First-principles data

Compound	Symmetry	System	Functional	Remark	Result
Mg2Ge2As3P	C2	-	r2SCAN + spin-orbit coupling	-	undoped electrical conductivity over relaxation time along the best-conducting direction at 900 K 0.0011 ×10¹⁸ per Ω m s; undoped electrical conductivity over relaxation time along the second principal axis at 900 K 0.00098 ×10¹⁸ per Ω m s; undoped σ/τ along the least conducting axis at 900 K 0.00094 ×10¹⁸ per Ω m s
Hf2SnV2S10	P-3m1	on the lattice of Hf2SnV2Se10	HSEsol	-	largest atomic spin magnetic moment 1.253 μ_B
SrNbWO6	Pnma	-	r2SCAN meta-GGA	-	enthalpy of formation -2.8 eV atom⁻¹
Zr2NbC3	P63/mmc, No. 194	(10-12) surface	DFT (PBEsol)	-	workfunction 3.8 eV
RbPuF4	Pnma, No. 62	-	r2SCAN+U	-	formation energy relative to the convex hull 0.0 meV per atom; mass per unit volume 6.90 g/cm^3
P3121 GeO2(10-11) on F-43m AlSb(110)	-	-	r2SCAN+rVV10	-	minimum interfacial distance 1.74 Å
BeInAlSe4	I-4, No. 82	-	DFT (PBEsol)	without LO-TO splitting	highest optical phonon frequency at Γ 487 cm⁻¹
Ba2AuIn3Sn4	P-4m2, No. 115	-	r2SCAN meta-GGA	-	number of 5p electrons per indium atom in filled states 2.2; mean energy of the filled indium 5p states measured from the Fermi level -3.66 eV; number of 5s electrons per tin atom in filled states 1.5; mean energy of the filled tin 5s states measured from the Fermi level -7.39 eV; number of 5p electrons per tin atom in filled states 2.9; mean energy of the filled tin 5p states measured from the Fermi level -2.86 eV
Cs4HTeI	I4mm, No. 107	-	HSE06 hybrid DFT	-	theoretical E_gap 2.9 eV
Ba2MnNbO6	I4/mmm	-	r2SCAN+U	-	average Ba vibrational frequency ω_av 112 cm⁻¹; average Mn vibrational frequency ω_av 264 cm⁻¹; average Nb vibrational frequency ω_av 249 cm⁻¹; average O vibrational frequency ω_av 384 cm⁻¹
Hf3Ti2Sb3	P63/mcm, No. 193	-	r2SCAN meta-GGA	-	reflectance at 450 nm 46 %; reflectance at 550 nm 50 %; reflectance at 633 nm 49 %; reflectance at 650 nm 49 %
BiFe2Si2O9	P1, No. 1	-	HSE06 hybrid DFT	-	largest unsigned sphere-projected magnetic moment among iron sites 4.02 μ_B
Cd2HgSeTe2	P3m1, No. 156	neutral cadmium vacancy defect (next to 4 Se), 36-atom simulation cell, with respect to the elemental phases	MACE-MPA-0 (machine-learned potential)	-	energy of formation 2.2 eV
K3NiNp2O9	P-3m1, No. 164	-	HSE06 hybrid DFT	-	largest unsigned sphere-projected magnetic moment among nickel sites 1.71 μ_B; largest unsigned sphere-projected magnetic moment among neptunium sites 1.07 μ_B
SnGeSiC7	Cm	-	DFT (PBEsol)	-	V/N 10 A^3/atom
Ca2RhCu3Ga4	P-4m2, No. 115	-	r2SCAN meta-GGA	-	plasma frequency ω_p 4.88 eV; Fermi-surface rms average of v_F 6.47 ×10⁵ m/s; product of resistivity and mean free path 14.5 ×10⁻¹⁶ Ω m²; minimum plasma energy ħω_p 2.82 eV; largest principal plasma frequency 5.64 eV; resistivity × MFP along the best axis 10.9 ×10⁻¹⁶ Ω m²
CdMnTe2	Pmm2	-	MACE-MPA-0 (machine-learned potential)	not the ground state; without LO-TO splitting	highest optical phonon frequency at Γ 177 cm⁻¹
TaV6Mo5	Cmmm, No. 65	-	r2SCAN meta-GGA	-	V/N 14 A^3/atom
NbV2Se6	P-31m, No. 162	double counting: fixed, bands: r2scan, kelvin: 600	r2SCAN+DMFT at 600 K with a fixed double counting	-	relative DMFT spectral weight of the magnetic ions at the poorer gap edge (taken as 0 for no gap or a gap set by a wide band) 0.00 %
CaSc5Al3	P63/mcm, No. 193	-	r2SCAN meta-GGA	-	spontaneous magnetization 0.090 T; Fermi-level spin polarization 57 %
CaCo4Sn6	I-42m, No. 121	-	r2SCAN meta-GGA	-	C11 203 GPa; C12 45.3 GPa; C13 64.0 GPa; C33 213 GPa; C44 68.3 GPa; C66 34.0 GPa
Sb6O7(SO4)2	Ccc2, No. 37	-	r2SCAN meta-GGA	-	optical dielectric constant 4.00; ionic part of the relative permittivity 19.8; refractive index 2.00; double refraction 0.091; sub-bandgap reflectance 0.111; clamped-ion polarisability 40.7 Å³ per formula unit
Cs6HI2Cl3	C2/m, No. 12	-	r2SCAN+rVV10	-	I quadrupolar coupling magnitude 23.0 MHz; highest-frequency I NQR line 6.19 MHz
lithium permanganate	P21/c, No. 14	without spin polarization	r2SCAN+rVV10	-	mass per unit volume 3.00 g/cm^3; E_coh 4.27 eV atom⁻¹